Computed values

r2SCAN gives RuIrO4 [Cmmm] a Ru 4d electron count per atom (filled states) of 6.0, a normalized first moment of the occupied Ru 4d projected density of states about E$_{F}$ of -3.20 eV, an Ir 5d electron count per atom (filled states) of 6.7, a normalized first moment of the occupied Ir 5d projected density of states about E$_{F}$ of -3.71 eV, an O 2p electron count per atom (filled states) of 4.8 and a normalized first moment of the occupied O 2p projected density of states about E$_{F}$ of -5.31 eV.
r2SCAN predicts that Mo4 Ru1 Zr9 [P6$_{3}$/mmc] has an ε″ (interband, 3 eV) of 19 and an ε″ (interband, 5 eV) of 10.
r2SCAN predicts that Pt1 Rh1 Ru1 V1 [Pmmm] has an electronic DOS at the Fermi energy of 0.48 per eV per atom.
HSE06 gives Al2 As1 Ga3 N1 P3 [C222$_{1}$] a theoretical energy band gap of 1.9 eV.
r2SCAN gives Fe2 Nb1 Sc1 [P4/mmm] an absolute value of the nuclear quadrupole coupling constant of niobium of 34.7 MHz, a highest-frequency Nb NQR line of 5.79 MHz, a zz component of the Fe electric-field-gradient tensor in its principal axis system of -0.80 ×10²¹ V/m² and a Fe-site field-gradient asymmetry parameter of 0.00.
r2SCAN gives gordonite (MgAl$_{2}$(PO$_{4}$)$_{2}$(OH)$_{2}$·8H$_{2}$O) a Fröhlich α (electrons) of 2.31, a conduction-band polaron binding energy of 204 meV, a polaronic electron mass of 0.80 m₀, an α$_{h}$ of 9.35 and an effective longitudinal optical phonon frequency of 85 meV.
r2SCAN gives ordered Sc$_{2}$PSe$_{0.5}$S$_{0.5}$ [I$\bar{4}$m2] a lightness (L*) of 57, an a* coordinate in CIELAB color space of -3, a CIELAB b* of -6 and a CIELAB chroma of 7.
PBEsol predicts that barium carbodiimide [R$\bar{3}$m] has a theoretical energy band gap of 2.9 eV.
r2SCAN predicts that Ca1 P2 Rh1 Ru1 [I$\bar{4}$m2] has a zz component of the Ca electric-field-gradient tensor in its principal axis system of -1.17 ×10²¹ V/m², a Ca-site field-gradient asymmetry parameter of 0.00, an absolute value of the nuclear quadrupole coupling constant of calcium of 1.15 MHz, a highest-frequency Ca NQR line of 0.247 MHz, a zz component of the Ru electric-field-gradient tensor in its principal axis system of -2.30 ×10²¹ V/m² and a Ru-site field-gradient asymmetry parameter of 0.00.
r2SCAN predicts that antifluorite dirhodium phosphide (remark: metallic, and in good metals electrons carry most of the heat) has an electronic thermal conductivity κ$_{e}$ at 300 K estimated using the Wiedemann-Franz law of 190 W m⁻¹ K⁻¹, a bulk/shear modulus ratio of 2.66, a v$_{l}$ of 6.28 km/s, a v$_{t}$ of 3.14 km/s, an average acoustic velocity of 3.52 km/s, a Θ$_{D}$ of 436 K and a κ$_{min}$ of 1.2 W m⁻¹ K⁻¹.
HSE06 gives Ca2 Mn1 Np1 O6 [R$\bar{3}$] a maximum absolute local magnetic moment on Mn (atomic-sphere integration) of 4.11 Bohr magnetons and a maximum absolute local magnetic moment on Np (atomic-sphere integration) of 1.30 Bohr magnetons.
WC gives an atomically thin sheet of Bi1 Sb1 Se3 a CBM depth below vacuum of 5.1 eV.
r2SCAN predicts that Cu1 Pt3 Sc2 Si4 [P$\bar{4}$m2] has a Sc 3d contribution to N(E$_{F}$) in states per eV per Sc atom of 0.79, a Pt 5d contribution to N(E$_{F}$) in states per eV per Pt atom of 0.23, a Cu 3d contribution to N(E$_{F}$) in states per eV per Cu atom of 0.16 and a Si 3p contribution to N(E$_{F}$) in states per eV per Si atom of 0.32.
r2SCAN gives Ba1 Nb3 S6 [P6$_{3}$/mcm] a mean Bader atomic volume of barium of 30.1 Å³, a mean Bader atomic volume of niobium of 13.2 Å³ and a mean Bader atomic volume of sulfur of 26.0 Å³.
r2SCAN predicts that La2MgZrO6 [P21/c] (at 300 K) has a κ$_{L}$ of 3.8 W m⁻¹ K⁻¹, a lattice contribution to thermal conductivity in the isotopically pure limit of 3.8 W m⁻¹ K⁻¹, a polycrystalline lattice thermal conductivity (100 nm grain size) of 2.5 W m⁻¹ K⁻¹, a phononic thermal diffusivity of 1.5 mm²/s, a heat capacity at constant volume (C$_{v}$) of 2.54 MJ/(m³ K) and a heat-capacity-weighted anharmonic linewidth-to-frequency ratio in percent of 2.9.
HSE06+D3 gives GeAs [P63/mmc] a formation energy per atom of 0.0 eV atom⁻¹.
r2SCAN+rVV10 gives the (111) face of C$_{22}$H$_{24}$CuN$_{4}$O$_{4}$ [P$\bar{1}$] (outermost layer a half-occupied layer of H, subsurface a half-occupied layer of H and H) an E$_{SS}$ − E$_{V}$ (filled surface states) of 0.15 eV, a lowest empty surface level below the bottom of the conduction band of 0.24 eV and an azimuthally averaged tensile surface stress of 0.1 N/m.
r2SCAN+rVV10 gives Bi4 Ga1 Y1 Zn3 [P1] a ρ$_{calc}$ of 8.55 g/cm³, an E$_{hull}$ (compound itself excluded from the hull) of 57 meV atom⁻¹, a cohesive energy per atom of 2.74 eV atom⁻¹ and a total DOS at the Fermi energy of 0.19 per eV per atom.
r2SCAN predicts that RaNb2F11 [Ibam] has a net spin moment of 0.1 μB per atom.
r2SCAN gives Ca2 Cu1 S5 U1 [Cmc2$_{1}$] a magnitude of the spin contribution to the uranium magnetic moment in the presence of SOC of 1.09 Bohr magnetons.
r2SCAN+SOC predicts that Al5 As1 N2 P2 [R3m] has an average DOS within approximately ±0.2 eV of the Fermi level of 0.026 states/eV per atom.
r2SCAN with HSE06 band edges gives the point defect S$_{F}$ in orthorhombic yttrium trifluoride [Pnma] (Wyckoff 4c, x = 0.48, y = 0.25, z = 0.91) (remark: further charges may be stable) a (-/0) acceptor level above the valence band of 5.25 eV and a (-/0) acceptor level below the conduction band of 5.00 eV.
r2SCAN gives orthorhombic TiNiSi [Pnma] an rms displacement u$_{rms}$ of Ti along [100] at T = 298 K of 0.060 Å, a r.m.s. amplitude of vibration of titanium parallel to the b axis at 298 K of 0.065 Å, a square root of the c-axis mean-square displacement (MSD) of Ti at 298 K of 0.061 Å, an rms displacement u$_{rms}$ of Ni along [100] at T = 298 K of 0.063 Å, a r.m.s. amplitude of vibration of nickel parallel to the b axis at 298 K of 0.063 Å and a square root of the c-axis mean-square displacement (MSD) of Ni at 298 K of 0.061 Å.
r2SCAN gives Ga1 Mg4 Pd1 [C2/c] an electronic DOS at the Fermi energy of 0.35 per eV per atom.
r2SCAN+rVV10 predicts that C$_{10}$H$_{18}$N$_{2}$O$_{3}$ [P2$_{1}$] has a volume of 8 Å³ per atom.
r2SCAN predicts that Mg3AuN [Pm-3m] has a real part of the dielectric constant at a wavelength of 633 nm of -11 and an imaginary part of the dielectric function at 633 nm of 9.4.
HSE06 predicts that Ag1 In1 O8 Se2 [C2/m] has a theoretical E$_{g}$^dir of 3.00 eV.
r2SCAN with HSE06 band edges predicts that N on O's site in CaZr2TeO8 [Cmmm] (site 4j at 0 0.28 0.5) has a FWHM at 300 K of the luminescence from hole capture by a centre of charge -1 of 0.67 eV.
r2SCAN predicts that L12 Pt3Ag [Pm-3m] (+1.6% biaxial strain in the (001) plane) (remark: without LO-TO splitting) has a highest phonon wavenumber at q = 0 (without LO–TO splitting) of 197 cm⁻¹.
r2SCAN gives the (001) surface of Ir8Al [I4/mmm] (5.8 Å film) an average DOS within approximately ±0.2 eV of the Fermi level of 1.286 states/eV per atom.
HSE06 gives cubic double perovskite NaBa$_{2}$OsO$_{6}$ a theoretical E$_{g}$^dir of 1.16 eV.
r2SCAN gives Ga2 Ge1 O5 [Cmcm] an elastic constant C$_{44}$ of 61.9 GPa, an elastic constant C$_{55}$ of 121 GPa and an elastic constant C$_{66}$ of 66.0 GPa.